Computed values

We ran r2SCAN meta-GGA on Mg₂RuGe (space group P6₃/mmc) and found that its bare conduction-electron plasma energy Ep is 5.05 eV, its minimum unscreened ħω_p over polarizations is 3.27 eV, its −Re(ε)/Im(ε) at a wavelength of 633 nm is 0.29, its αs (opaque sample) is 45 % and its average interband ε₂ between 800 and 2500 nm is 18.
When BeCO3 (space group P4122) is calculated with r2SCAN meta-GGA, the compression modulus is 80 GPa.
We ran r2SCAN meta-GGA on the Pd₃PtHg₄(110) surface (space group I4/mmm) and found that its surface energy is 0.9 J/m2.
We ran r2SCAN meta-GGA on BaAgF5 (space group P-1) and found that its ∂Eg/∂p is -30.4 meV/GPa, its theoretical volumetric deformation potential of the energy gap is 1.00 eV, its theoretical derivative of the smallest direct gap with respect to ln V is 1.00 eV and its bulk modulus of elasticity is 33.0 GPa.